First-principles data

Formula & Symmetry & Theory & Result \\
\hline
tetragonal SrMgRh & P4/nmm, No. 129 & r²SCAN & mean Bader charge on strontium atoms 1.21 e; mean Bader charge on magnesium atoms 1.44 e; mean Bader charge on rhodium atoms -2.65 e \\
orthorhombic Cu₇Se₂S₂ & Cmmm, No. 65 & r²SCAN & mean Bader charge on copper atoms 0.46 e; mean Bader charge on selenium atoms -0.70 e; mean Bader charge on sulfur atoms -0.90 e \\
Hf2V3W & R-3m & r²SCAN & mean Bader charge on hafnium atoms 1.11 e; mean Bader charge on vanadium atoms -0.09 e; mean Bader charge on tungsten atoms -1.95 e \\
tetragonal NbRhGa₂ & P4/mmm, No. 123 & r²SCAN & mean Bader charge on niobium atoms 0.61 e; mean Bader charge on rhodium atoms -0.77 e; mean Bader charge on gallium atoms 0.08 e \\
monoclinic nickel tungsten oxide & C2/m, No. 12 & r²SCAN+U & mean Bader charge on nickel atoms 1.42 e; mean Bader charge on tungsten atoms 3.10 e; mean Bader charge on oxygen atoms -1.13 e \\
hexagonal Sc₃Pt₂Sn₃ & P6̄2m, No. 189 & r²SCAN & mean Bader charge on scandium atoms 1.59 e; mean Bader charge on platinum atoms -1.76 e; mean Bader charge on tin atoms -0.42 e \\
Ba3Ag2In4 & C2/m & r²SCAN & mean Bader charge on barium atoms 1.19 e; mean Bader charge on silver atoms -0.73 e; mean Bader charge on indium atoms -0.53 e \\
cubic TaNbCrMn & F4̄3m, No. 216 & r²SCAN & mean Bader charge on tantalum atoms 0.42 e; mean Bader charge on niobium atoms 0.62 e; mean Bader charge on chromium atoms -0.30 e; mean Bader charge on manganese atoms -0.75 e \\
Rb2CdU2Se6 & C2/m & r²SCAN+rVV10 & mean Bader charge on rubidium atoms 0.81 e; mean Bader charge on cadmium atoms 0.92 e; mean Bader charge on uranium atoms 1.97 e; mean Bader charge on selenium atoms -1.08 e \\
monoclinic Rb₂PbMgBr₆ & P2₁/c, No. 14 & r²SCAN+rVV10 & mean Bader charge on rubidium atoms 0.86 e; mean Bader charge on lead atoms 1.21 e; mean Bader charge on magnesium atoms 1.72 e; mean Bader charge on bromine atoms -0.77 e \\
cubic AgIn₅Te₈ & F4̄3m, No. 216 & r²SCAN+rVV10 & mean Bader charge on silver atoms 0.16 e; mean Bader charge on indium atoms 0.92 e; mean Bader charge on tellurium atoms -0.60 e \\
trigonal RbHgTaBr₆ & P3̄1c, No. 163 & r²SCAN+rVV10 & mean Bader charge on rubidium atoms 0.89 e; mean Bader charge on mercury atoms 0.06 e; mean Bader charge on tantalum atoms 2.31 e; mean Bader charge on bromine atoms -0.54 e \\
orthorhombic AuTlSb & Pna2₁, No. 33 & r²SCAN+rVV10 & mean Bader charge on gold atoms -0.61 e; mean Bader charge on thallium atoms 0.36 e; mean Bader charge on antimony atoms 0.25 e \\
RuRh2 & I4/mmm & r²SCAN & mean Bader charge on ruthenium atoms 0.19 e; mean Bader charge on rhodium atoms -0.09 e \\